Task: estimate the r2SCAN+U result for triclinic vanadium sesquioxide in P-1 (for T = 300 K).
Answer: κ_lat 15 W/(m K), isotopically pure lattice thermal conductivity 15 W/(m K), κ_ph with boundary scattering for 100 nm grains 9.4 W/(m K), thermal diffusivity α (lattice only) 4.9 mm²/s, ρc_v 2.98 MJ/(m³ K) and mode-heat-capacity-weighted average anharmonic linewidth as a percentage of frequency 1.3

Task: estimate the r2SCAN+U+rVV10 result for triclinic KAg2CuCl6 in P1.
Answer: magnitude of e²qQ/h at the Cu site 70.0 MHz and Cu NQR frequency ν_NQR (highest line) 35.7 MHz

Task: estimate the HSE06 hybrid DFT result for Cd2PdPtH8 in C2/m (on the lattice of Ca2PdPtH8).
Answer: calculated E_g 2.12 eV

Q: What does r2SCAN meta-GGA give for orthorhombic Pd3Au2Zn in Cmmm?
A: The ΔH_f is -0.29 eV per atom.

Task: estimate the GGA-PBEsol result for monoclinic Sc6Sn2SiTe3 in C2/m (at p = 1.5 GPa).
Answer: atomic volume 23.3 A^3/atom

Q: What does HSE06 hybrid DFT give for LiGdP4O12 in C2/c?
A: The calculated smallest direct band-gap energy E_g,dir is 8.10 eV.

Q: What does TASK give for Cu2BrI in P42cm?
A: The hole effective mass (harmonic mean over directions) is 0.940 m₀.

Q: What does r2SCAN meta-GGA give for hexagonal HfTi2N in P6_3/mmc?
A: The atomic volume is 14.7 A^3/atom.

Q: What does r2SCAN meta-GGA give for rhombohedral Ni2IrPt in R-3m?
A: The unscreened Drude plasma energy is 6.05 eV, the smallest eigenvalue of the unscreened plasma frequency tensor is 4.16 eV, the −Re(ε)/Im(ε) at a wavelength of 633 nm is 0.81, the percentage of solar radiation absorbed by an opaque slab is 23 %, the daylight transmittance of a 10 nm film is 17 % and the bandwidth of hyperbolic dispersion is 0.00 eV.

Task: estimate the r2SCAN+rVV10 result for amorphous SiAlOxNy (Si:Al = 67:33, O:N = 61:39) (remark: a learned potential made the glass).
Answer: minimum thermal conductivity at 300 K (Cahill-Pohl model) 1.4 W/(m K), κ_min (Cahill-Pohl, high-T limit) 1.9 W/(m K), speed of sound (longitudinal) 8.20 km s⁻¹ and shear sound velocity 4.72 km s⁻¹

Task: estimate the AM05 result for tetragonal B2PAs in P-4m2 (at p = 12 GPa).
Answer: calculated E_g 0.83 eV

Q: What does HSE06 hybrid DFT give for rhombohedral FrCrTe2 in R3m?
A: The calculated E_g is 1.06 eV.